Calculated properties

| Formula | Space group | experiment | Method | Remark | Curie Weiss temperature [K] |
|---|---|---|---|---|---|
| NiSeO<sub>2</sub> | P1, triclinic | - | r2SCAN+U | - | -148 |
| La<sub>6</sub>InSi<sub>2</sub> | Immm, orthorhombic | - | DFT (r2SCAN) | - | 21 |
| manganese(II) tungstate | C2/c, #15 | MnWO4 (P2/c): Curie-Weiss temperature = -72 K (magnetic susceptibility) | r2SCAN+U | Some of its fitted couplings may be false, so none of these values can be relied on | -8.5 |
| Ba<sub>2</sub>LaOsO<sub>6</sub> | Fm-3m, cubic | - | DFT (r2SCAN) | - | -332 |
| V<sub>2</sub>Ni<sub>9</sub>As | P4/mmm, tetragonal | - | DFT (r2SCAN) | - | 135 |
| Y<sub>2</sub>NiF<sub>8</sub> | C2/m, monoclinic | - | r2SCAN+U | - | -2.4 |
| CrTiO<sub>3</sub> | P1, triclinic | - | r2SCAN+U | - | -49 |
| C<sub>22</sub>H<sub>28</sub>CoN<sub>2</sub>O<sub>10</sub> | P-1, triclinic | - | r2SCAN+rVV10 | - | -0.25 |
| ScCrV<sub>2</sub>O<sub>6</sub> | P1, triclinic | - | r2SCAN+U | - | -36 |
| Sr<sub>2</sub>CoAuN | P4/mmm, tetragonal | - | DFT (r2SCAN) | - | -735 |
| V<sub>5</sub>Au | Cmmm, orthorhombic | - | DFT (r2SCAN) | - | -729 |
| Sr5Fe4MoO15 | C2/m | - | r2SCAN+U | - | 244 |
| Nb<sub>6</sub>FeCo | Pm-3, cubic | - | DFT (r2SCAN) | - | -266 |